PtGeAs (P2_1/c) | r2SCAN | Pugh's ductility index (B/G) 1.69 | longitudinal speed of sound 4.87 km/s | shear wave velocity 2.80 km/s | average sound speed v_avg 3.11 km/s | T_Debye 351 K | minimum lattice thermal conductivity 0.84 W/mK
CaLa3Y3 (P-1) | r2SCAN | density of states at the Fermi level 1.14 per eV per atom
HgCd2NpO6 (R3) | r2SCAN | Np–O nearest-neighbor distance 2.08 Å | Cd–O nearest-neighbor distance 2.22 Å | Hg–O nearest-neighbor distance 2.28 Å
BaZn2Si2O7 (Cmcm), (001) surface, outermost layer a half layer of Zn, subsurface 2 O | r2SCAN | onset of empty surface states below the bulk CB edge 0.12 eV | mean tensile surface stress (τ11 + τ22)/2 1.0 N/m
amorphous Sn0.54Ga0.23In0.14Zn0.09O1.72 | r²SCAN+rVV10 (remark: a learned potential made the glass; this method failed its lab check; its conductivities tend to be low) | Allen–Feldman thermal conductivity κAF at 300 K 0.842 W/mK | thermal diffusivity coefficient at 300 K 0.332 mm²/s
CaCdP2O7 (P-1) | HSE06 | calculated smallest valence-to-conduction band separation at the same k-point 5.90 eV | calculated electronic band gap Eg with SOC included 5.74 eV
1L-HfS2/Mg(0001) interface | r²SCAN+rVV10 | unrelaxed work of adhesion 0.622 J/m² | equilibrium interlayer distance deq 2.47 Å | work function Φ of the contact 3.90 eV | vacuum-level shift ΔE_vac upon sheet adsorption 1.14 eV
As2Se2S (P-1) | r²SCAN+rVV10 | second-order elastic constant C11 127 GPa | second-order elastic constant C12 14.0 GPa | second-order elastic constant C13 8.6 GPa | second-order elastic constant C22 30.9 GPa | second-order elastic constant C23 6.8 GPa | second-order elastic constant C33 18.7 GPa
Ca4Ta2O9 (P2_1/c), Cl_O center, 4e site at (0.17, 0.17, 0.55), most favorable growth conditions for the defect | r²SCAN with HSE06 band edges (remark: further charges may be stable) | defect formation energy ΔHD,q (q = +1, EF = EV) -2.27 eV | defect formation energy ΔHD,q (q = 0, EF = EV) 2.54 eV
Mg2InPN4 (Pmn2_1) | r²SCAN shifted to the HSE06 gap | long-wavelength index of refraction 2.10 | electronic dielectric constant 4.41 | index of refraction at 589 nm 2.16 | birefringence in the long-wavelength limit 0.097 | double refraction for 589 nm light 0.117 | Abbe number Vd 27
CaLa2Pd4Ge3 (P-4m2) | r2SCAN | EFG Vzz (Ca) 4.23 ×10²¹ V/m² | ηQ(Ca) 0.00 | Ca quadrupolar coupling constant CQ (absolute value) 4.18 MHz | highest Ca NQR frequency 0.895 MHz | EFG Vzz (La) 6.22 ×10²¹ V/m² | ηQ(La) 0.72
La3IrIn3Sn2 (P-62m) | r2SCAN | EFG Vzz (La) -3.24 ×10²¹ V/m² | La quadrupolar coupling constant CQ (absolute value) 16.1 MHz | highest La NQR frequency 3.19 MHz | EFG Vzz (In) -14.7 ×10²¹ V/m² | ηQ(In) 0.06
LiSr3IrO6 (C2/c) | r2SCAN | formation enthalpy -2.35 eV per atom
Pd6AuZn2 (Fmmm) | r2SCAN | N(EF) including spin-orbit coupling 0.45 per eV per atom
Cs2AcBiSe4 (P2/m) | r²SCAN+rVV10 | average Bader charge of Cs 0.77 e | average Bader charge of Bi 1.19 e | average Bader charge of Ac 2.00 e | average Bader charge of Se -1.18 e
BaRh5P3 (Cmcm) | r²SCAN+DMFT at 600 K with a fixed double counting, paramagnetic | band gap of the paramagnetic state from DMFT 0.0 eV | mass enhancement m*/m from DFT+DMFT 1.11 | Sommerfeld coefficient γ per formula unit from DMFT 8.0 mJ/(mol K²) | largest DMFT instantaneous on-site magnetic moment (z component) 1.18 μB | maximum single-axis long-lived local moment of the paramagnetic phase from DMFT 0.07 μB